First-principles data

Within r²SCAN, the Ti5Si3/3C-SiC(110) interface is found to have an interface energy E_int of 2.03 J m-2.
Within r2SCAN+rVV10, R-3m CdCN2(01-12) on top of Fd-3m MgSc2S4(100) is found to have an interfacial work of separation of 0.83 J m-2, a shortest film–substrate distance of 2.13 Å and an interface dipole barrier of -1.75 eV.
Within MACE-MPA-0 (machine-learned potential), WSe3 (space group Im-3, cubic) (-3% biaxial strain in the (001) plane, other dimensions held) is found to have a lowest zone-center optical phonon frequency (negative if imaginary) of 43.57 cm-1.
LiP4N7 (space group Pmn21) was studied in r2SCAN shifted to the HSE06 gap, where its index of refraction for a-polarized light (589 nm) equals 1.97, its index of refraction along b at a wavelength of 589 nm equals 1.93 and its real part of the refractive index for E ∥ c at 589 nm equals 1.95.